{"formula": "BeAg2SnTeSe3", "sg": "P1", "xc": "HSE06", "conventional cell volume (8 atoms) [Å³]": 207.8, "volume per atom [Å³]": 25.97}
{"formula": "ScZn11Ge", "sg": "C2/m", "xc": "r²SCAN", "cell volume [Å³]": 393.9, "number of formula units Z": 2}